r²SCAN predicts that SnV₄C₂P (P6̄m2) has an elastic stiffness C11 of 325 GPa, an elastic stiffness C12 of 103 GPa, an elastic stiffness C13 of 114 GPa, an elastic stiffness C33 of 331 GPa and an elastic stiffness C44 of 102 GPa.
r²SCAN gives Al₂AuY₃ (P4/mmm) an elastic stiffness C11 of 102 GPa, an elastic stiffness C12 of 45.7 GPa, an elastic stiffness C13 of 67.2 GPa, an elastic stiffness C33 of 83.3 GPa, an elastic stiffness C44 of 52.7 GPa and an elastic stiffness C66 of 52.9 GPa.
r²SCAN predicts that Sn₄Pd₂Y₃ (C2/m) has an elastic stiffness C11 of 122 GPa, an elastic stiffness C12 of 56.1 GPa, an elastic stiffness C13 of 46.6 GPa, an elastic stiffness C22 of 150 GPa, an elastic stiffness C23 of 62.7 GPa and an elastic stiffness C33 of 119 GPa.
r2SCAN+U gives V₂Si₄O₁₁ (P1̄) an elastic stiffness C44 of 42.0 GPa, an elastic stiffness C55 of 41.2 GPa, an elastic stiffness C66 of 53.5 GPa, an elastic stiffness C14 of -20.7 GPa, an elastic stiffness C15 of -7.2 GPa and an elastic stiffness C16 of 11.3 GPa.
r²SCAN predicts that SrSeO₄ (I4₁/a) has an elastic stiffness C11 of 133 GPa, an elastic stiffness C12 of 61.6 GPa, an elastic stiffness C13 of 49.9 GPa, an elastic stiffness C33 of 111 GPa, an elastic stiffness C44 of 38.3 GPa and an elastic stiffness C66 of 40.2 GPa.
r²SCAN gives ZrBiO₄ (P1̄) an elastic stiffness C44 of 32.4 GPa, an elastic stiffness C55 of 62.2 GPa, an elastic stiffness C66 of 55.1 GPa, an elastic stiffness C14 of 38.2 GPa, an elastic stiffness C15 of 2.6 GPa and an elastic stiffness C16 of 0.7 GPa.
r2SCAN+U predicts that 2H-NiSrO₃ (remark: elastically unstable) has an elastic stiffness C11 of 193 GPa, an elastic stiffness C12 of 63.1 GPa, an elastic stiffness C13 of 40.6 GPa, an elastic stiffness C33 of 290 GPa and an elastic stiffness C44 of -14.9 GPa.
r2SCAN+rVV10 gives ScLa₃Sb₂ (Immm) an elastic stiffness C44 of 28.7 GPa, an elastic stiffness C55 of 23.1 GPa and an elastic stiffness C66 of 47.9 GPa.
r²SCAN gives AuAg₆Pt (P4/mmm) an elastic stiffness C11 of 155 GPa, an elastic stiffness C12 of 111 GPa, an elastic stiffness C13 of 111 GPa, an elastic stiffness C33 of 154 GPa, an elastic stiffness C44 of 54.9 GPa and an elastic stiffness C66 of 54.0 GPa.
r²SCAN gives AlIrY (Pnma) an elastic stiffness C44 of 69.9 GPa, an elastic stiffness C55 of 43.2 GPa and an elastic stiffness C66 of 28.3 GPa.
r2SCAN+rVV10 predicts that C₁₃H₁₈Cl₂FeN₄O (P1) has an elastic stiffness C44 of 6.3 GPa, an elastic stiffness C55 of 6.8 GPa, an elastic stiffness C66 of 8.1 GPa, an elastic stiffness C14 of -1.0 GPa, an elastic stiffness C15 of 1.1 GPa and an elastic stiffness C16 of 0.6 GPa.
r2SCAN+U+rVV10 predicts that FeTlBr₃ (Pnma) has an elastic stiffness C11 of 34.9 GPa, an elastic stiffness C12 of 21.8 GPa, an elastic stiffness C13 of 23.3 GPa, an elastic stiffness C22 of 49.1 GPa, an elastic stiffness C23 of 19.1 GPa and an elastic stiffness C33 of 43.7 GPa.
r²SCAN gives YLa₅N₅ (C2/m) an elastic stiffness C46 of 1.2 GPa.
r²SCAN gives Tl₁₃Na₃K₈ (R3̄m) an elastic stiffness C11 of 28.2 GPa, an elastic stiffness C12 of 9.9 GPa, an elastic stiffness C13 of 9.9 GPa, an elastic stiffness C33 of 33.0 GPa, an elastic stiffness C44 of 11.0 GPa and an elastic stiffness C14 of 1.8 GPa.
r2SCAN+U predicts that Ni₂CoMn₃P₆O₂₄ (P1) has an elastic stiffness C24 of -14.6 GPa, an elastic stiffness C25 of 4.6 GPa, an elastic stiffness C26 of -22.4 GPa, an elastic stiffness C34 of -11.5 GPa, an elastic stiffness C35 of -13.2 GPa and an elastic stiffness C36 of -10.0 GPa.
r2SCAN+rVV10 gives Sr₄Te₃S (P2/c) an elastic stiffness C44 of 33.4 GPa, an elastic stiffness C55 of 33.8 GPa, an elastic stiffness C66 of 26.1 GPa, an elastic stiffness C15 of -11.0 GPa, an elastic stiffness C25 of 10.6 GPa and an elastic stiffness C35 of 0.0 GPa.